DFT results

Compound & Space group & Case & Functional & Remark & Result \\
\hline
HgCuAgGeSe4 & I-4, No. 82 & - & r²SCAN+rVV10 & - & Δa/a (%) per 1% ΔV/V 0.28; relative change in cell parameter c (%) for a relative volume change of 1% 0.43 \\
Rb3La2ScTe6 & C2/m & - & r²SCAN+rVV10 & - & zz component of the La electric-field-gradient tensor in its principal axis system 2.64 ×10²¹ V/m²; asymmetry parameter of the electric field gradient at La 0.05; La quadrupolar coupling magnitude 13.2 MHz; highest ν_NQR(La) 2.82 MHz; zz component of the Sc electric-field-gradient tensor in its principal axis system -0.23 ×10²¹ V/m²; asymmetry parameter of the electric field gradient at Sc 0.57 \\
t-hafnium oxide & - & Hf interstitial & r²SCAN with HSE06 band edges & further charges may be stable & free-to-bound emission linewidth at 300 K (hole capture in charge state +3) 0.58 eV \\
Rh2YLa & P4/mmm, No. 123 & - & r²SCAN & - & zz component of the La electric-field-gradient tensor in its principal axis system -8.99 ×10²¹ V/m²; asymmetry parameter of the electric field gradient at La 0.00; La quadrupolar coupling magnitude 44.8 MHz; highest ν_NQR(La) 9.60 MHz; zz component of the Y electric-field-gradient tensor in its principal axis system 1.01 ×10²¹ V/m²; asymmetry parameter of the electric field gradient at Y 0.00 \\
Cs3RbNa4Se2Te2 & I4mm & - & LDA & - & electron effective mass m* 0.24 m0 \\
SnIn9Y2 & P4/mmm, No. 123 & - & r²SCAN & - & calculated band gap including spin-orbit coupling 0.00 eV \\
Ge0.733Hg0.267Te & R3m & random alloy & r²SCAN+rVV10 & - & formation enthalpy 0.0 eV/atom \\
Al2InP2As & P3m1, No. 156 & - & HSE & doubtful: it includes the strain energy of another functional's geometry & formation enthalpy -0.6 eV/atom \\
L12 Pd3V & - & under uniaxial strain of +2.25% in the [111] direction, other dimensions fixed & r²SCAN & not the ground state & wavenumber of the lowest-lying optical phonon at the Brillouin zone centre (negative if imaginary) 119.6 cm⁻¹ \\
Cr2CeSi2C & P4/mmm, No. 123 & (113) surface & r²SCAN & - & surface energy σ 1.7 J m⁻² \\
Rh3Ga & Pmmn & - & r²SCAN & - & CIELAB lightness L* 84; CIE 1976 a* coordinate 2; CIE 1976 b* coordinate 3; metric chroma C*_ab 3 \\
SnNiCoSc & F-43m, No. 216 & - & GGA-PBEsol & - & formation enthalpy -0.5 eV/atom \\
HfCu2K2Te4 & C222, No. 21 & - & r²SCAN+rVV10 & - & K 3p orbital occupancy per atom 6.0; mean energy of the filled potassium 3p states measured from the valence band edge -14.57 eV; Cu 3d orbital occupancy per atom 9.8; mean energy of the filled copper 3d states measured from the valence band edge -2.25 eV; Hf 5d orbital occupancy per atom 3.1; Te 5s orbital occupancy per atom 1.8 \\
Co2SrGe2 & I4/mmm, No. 139 & - & r²SCAN & - & zz component of the Sr electric-field-gradient tensor in its principal axis system -3.49 ×10²¹ V/m²; asymmetry parameter of the electric field gradient at Sr 0.20; Sr quadrupolar coupling magnitude 25.8 MHz; highest ν_NQR(Sr) 4.28 MHz; zz component of the Co electric-field-gradient tensor in its principal axis system 2.15 ×10²¹ V/m²; asymmetry parameter of the electric field gradient at Co 0.20 \\
InGa4P4Sb & R3m & - & r²SCAN & - & wavenumber of the lowest-lying optical phonon at the Brillouin zone centre (negative if imaginary) 39.59 cm⁻¹; Tr(κ_L)/3 at 300 K 20.58 W m⁻¹ K⁻¹; in-plane (⊥ c) lattice thermal conductivity at 300 K 24.04 W m⁻¹ K⁻¹; average lattice thermal conductivity of the isotopically pure crystal at 300 K 21.11 W m⁻¹ K⁻¹ \\
Pd2RhSc & P4/mmm, No. 123 & - & r²SCAN & - & ⟨ε_2^inter⟩ (800–2500 nm) 33 \\
Sc6CN2S3 & C2/m, No. 12 & - & r²SCAN & - & DOS(E_F) 0.29 per eV per atom \\
MgLiPS4 & I-4, No. 82 & - & r²SCAN & - & P 3p orbital occupancy per atom 2.8; S 3p orbital occupancy per atom 4.8; mean energy of the filled sulfur 3p states measured from the valence band edge -1.95 eV \\
CdMoSr2O6 & Fm-3m, No. 225 & - & GGA-PBEsol & - & wavenumber of the lowest-lying optical phonon at the Brillouin zone centre (negative if imaginary) -192.9 cm⁻¹ \\
ZrFe4P12 & Im-3 & - & r²SCAN & - & calculated electronic band gap 0.0 eV \\
wurtzite indium phosphide & - & Mg atom occupying an In lattice site, at the defect's most favorable μ limit & r²SCAN+rVV10 with HSE06 band edges & - & ΔE_f(q = 0) with the Fermi energy at the VBM 1.11 eV; ΔE_f(q = -1) with the Fermi energy at the VBM 1.17 eV \\
Rh4MgY2P3 & P-4m2, No. 115 & - & r²SCAN & - & CIELAB lightness L* 73; CIE 1976 a* coordinate -2; CIE 1976 b* coordinate 1; metric chroma C*_ab 2 \\
ordered WSe1.5Te0.5 & P3m1, No. 156 & - & GLLB-SC & - & calculated minimum direct band gap 1.399 eV \\
lithium niobite & P63/mmc, No. 194 & - & r²SCAN shifted to the HSE06 gap & - & calculated energy difference ΔE (absorption onset minus band gap) 0.00 eV; absorption threshold for vertical transitions at α = 10 μm⁻¹ 2.64 eV; direct contribution to the absorption coefficient at 589 nm 0.00 per μm; theoretical maximum power conversion efficiency of a 0.5 μm thick solar cell from direct absorption 14.3 % \\
CdLaHg4 & P4/mmm, No. 123 & same cell size and shape as Mg4LaCd & HSE & without LO-TO splitting & top zone-centre optical mode 101 cm⁻¹ \\
C7H7Br2N & P21/c & - & r²SCAN+SOC & - & VB spin splitting 0.00 meV; k-linear spin-splitting coefficient of the valence band 0.00 eV Å; conduction-band spin splitting 0.00 meV; coefficient α of the linear-in-k spin splitting in the conduction band 0.00 eV Å \\
InMn2AgTe4 & I-42m, No. 121 & - & r²SCAN+rVV10 & - & slope of E_g versus pressure -17.5 meV/GPa; calculated derivative of the band gap with respect to ln V 0.76 eV; fractional change in magnetic moment per fractional change in volume 0.22; bulk modulus 43.2 GPa \\
Sn2ZnNa6 & C2/m, No. 12 & - & r²SCAN & - & vibrational free energy at 50 K 20 meV atom⁻¹; vibrational free energy at 100 K 13 meV atom⁻¹; vibrational free energy at 200 K -15 meV atom⁻¹; vibrational free energy at 298 K -55 meV atom⁻¹; vibrational free energy at 600 K -221 meV atom⁻¹; vibrational free energy at 1000 K -501 meV atom⁻¹ \\
V6Mn5Ir & Immm & - & r²SCAN & metallic, and in good metals electrons carry most of the heat & Pugh's ratio B/G 1.30; longitudinal sound velocity v_L 5.39 km/s; v_t 3.32 km/s; average speed of sound 3.66 km/s; T_Debye 458 K; minimum lattice thermal conductivity 1.2 W m⁻¹ K⁻¹ \\
InSiS3 & P-31m, No. 162 & - & r²SCAN+rVV10 & - & STH level depth 0.65 eV; self-trapping energy for holes 0.09 eV \\
PuSbOSe2 & P4/nmm & - & r²SCAN+rVV10 & - & magnetization M 1.0 μB per atom \\
Ag2NbZrGe4 & P4mm, No. 99 & - & r²SCAN & - & Zr 4d orbital occupancy per atom 3.2; occupied Zr 4d band center relative to the Fermi level -2.35 eV; Nb 4d orbital occupancy per atom 4.4; occupied Nb 4d band center relative to the Fermi level -2.54 eV; Ag 4d orbital occupancy per atom 9.8; occupied Ag 4d band center relative to the Fermi level -5.33 eV \\